DFT results

Crystal	Space group	Case	Theory	Remark	Result
Y2NiCu4Ga3	P-4m2	-	DFT-r2SCAN	-	resistivity–mean free path product along the worst axis 20.0 ×10⁻¹⁶ Ω m²
Ba3Sc4O9	R-3m	-	DFT-r2SCAN	-	elastic bulk modulus 131 GPa
Cs3La2ScSe6	C2/m	-	r2SCAN+rVV10	-	Cs 5p electron count per atom (filled states) 6.0; DOS-weighted average of E − E_VBM over occupied Cs 5p states -8.13 eV; La 5d electron count per atom (filled states) 1.7; La 4f electron count per atom (filled states) 0.2; DOS-weighted average of E − E_VBM over occupied La 4f states -0.70 eV; Sc 3d electron count per atom (filled states) 1.5
Y5Ir2Ag	I4/mcm	-	DFT-r2SCAN	-	Y 4d contribution to N(E_F) in states per eV per Y atom 0.73; Ir 5d contribution to N(E_F) in states per eV per Ir atom 0.19; Ag 4d contribution to N(E_F) in states per eV per Ag atom 0.036
Mg2Cd2TeSe3	C2	T/K = 300	r2SCAN+rVV10	-	lattice heat conductivity 4.4 W/m·K; k_L (no isotope scattering) 4.5 W/m·K; lattice thermal conductivity κ_L for 100 nm grains 2.2 W/m·K; lattice component of thermal diffusivity 3.2 mm²/s; isochoric heat capacity per unit volume 1.36 MJ/(m³ K); C_v-weighted anharmonic phonon linewidth as % of frequency 1.4
TlVHCl6	P1	-	r2SCAN+U+rVV10	-	Curie temperature T_C 4.1 K; molecular-field ordering temperature 5.4 K; Curie-Weiss temperature θ_CW 5.4 K; spin-wave bandwidth 5.2 meV; spin-wave stiffness 20 meV Å²; exchange stiffness A 0.04 pJ/m
CePrH2Cl4	P-6m2	-	r2SCAN+rVV10	4f levels left out	E above hull 0.0 meV per atom; calculated density 4.03 g/cc; net moment μ_net not counting the praseodymium 4f electrons 0.00 μB per formula unit
Fe3Al2B2	P2/m	(0 0 1) facet, Al-terminated, with Fe beneath	DFT-r2SCAN	-	magnetic moment within the atomic spheres of the uppermost Fe atoms 2.27 Bohr magnetons
Ru(0001)/Al-ended γ-LiAlO2-structured LiAlO2(101) interface	-	-	r2SCAN+rVV10 with HSE06 band edges	-	electron barrier height 3.44 eV
SrYCuTe3	P2_1/m	-	r2SCAN+rVV10	-	calculated band gap 0.56 eV
gallium orthotantalate	C2/m	-	DFT-HSE06	-	cell volume per atom 12.4 Å^3/atom
Li2SiS3	Cmc21	-	r2SCAN+rVV10	-	ΔE_f -1.21 eV/atom
Zn3Sb2P4	P2_1	-	r2SCAN+rVV10	-	ΔE_f -0.18 eV/atom
RbYS2	R-3m	point defect Y_Rb, in the growth limit that most favours this defect	r2SCAN+rVV10 with HSE06 band edges	further charges may be stable	ΔH_f (E_F = E_VBM + E_g/2) -0.40 eV
CaZnSi2O6 clinopyroxene	-	point defect Al_Si	DFT-HSE06	-	(0/1-) CTL above the VBM 1.13 eV; (0/1-) CTL below the CBM 5.04 eV
La2PdPt3Si4	P-4m2	-	DFT-r2SCAN	-	density of states at the Fermi level with spin-orbit coupling 0.49 per eV per atom
Sr8AuP5	I-4	-	r2SCAN+rVV10	-	energy separation ΔE to the next valence band 0.00 eV
Lu3PBi2	P-3m1	-1.5% biaxial strain in the (0001) plane	DFT-PBEsol	-	calculated band gap 0.00 eV
Ca5P8	C2/m	-	DFT-r2SCAN	-	wavenumber ν̃ of the most intense IR line 467 cm^-1; integrated intensity of the strongest infrared absorption band 1218 km/mol; total IR intensity 7072 km/mol; frequency of the highest polar LO mode 497 cm^-1
Rb2Zn3F8	R-3m	-	r2SCAN+rVV10	-	shear elastic modulus 16 GPa; E-modulus 44 GPa
AgIn4Ga2	Cc	-	DFT-r2SCAN	-	ΔE_f 0.04 eV/atom
sinoite (disilicon dinitride oxide)	-	V_Si–V_O	DFT-r2SCAN	v_O–v_Si(-4) may not be converged; v_Si(-4) may not be converged; v_Si can rearrange into a lower defect	E_b (isolated defects minus complex) for V_O^{0} + V_Si^{4-} ⇌ (V_O–V_Si)^{4-} 1.38 eV
Pt15CuZn4	P4/mmm	-	DFT-r2SCAN	-	volume-normalized absorption cross section of a small nanosphere in water (400–700 nm) 15 μm²/μm³; volume-normalized absorption cross section of a small nanosphere in water (700–1350 nm) 3.2 μm²/μm³
Ta2RhSe6	C2/m	-	r2SCAN+rVV10	-	absorptive part of the interband relative permittivity at 3 eV 11; absorptive part of the interband relative permittivity at 5 eV 9.6
MgNi2In	P6_3/mmc	-	DFT-r2SCAN	-	ΔE_f -0.15 eV/atom
CeNi2Si2	I4/mmm	-	DFT-r2SCAN	-	real part ε_1 of the complex permittivity for 633 nm light -3.9; ε″(633 nm) 12
LiGaP2Se6	P-31c	-	r2SCAN+rVV10	-	Ga 4s electron count per atom (filled states) 1.1; DOS-weighted average of E − E_VBM over occupied Ga 4s states -6.64 eV; Ga 4p electron count per atom (filled states) 1.8; P 3p electron count per atom (filled states) 3.0; Se 4p electron count per atom (filled states) 4.4; DOS-weighted average of E − E_VBM over occupied Se 4p states -2.32 eV
Ge0.867Ru0.133Te	R3m	configurationally random alloy	DFT-HSE06	-	calculated band gap 0.37 eV
SiAsTe3	R-3	point defect F_Te	DFT-HSE06	-	(1+/1-) CTL above the VBM 0.57 eV; (1+/1-) CTL below the CBM 0.45 eV
GaAlAsSb	Pmm2	P = 4.5 GPa	GAM	-	cell volume per atom 25.6 Å^3/atom
Ta3Te	P4/nmm	-	DFT-r2SCAN	-	incompressibility 61 GPa
LiAcCrH6	P-6m2	-	DFT-r2SCAN	-	cell volume per atom 10.1 Å^3/atom